crystal; space group; method; cell volume V [Å³]; number of formula units Z
L10 NiFe; P4/mmm, #123; DFT (PBEsol); 21.51; 1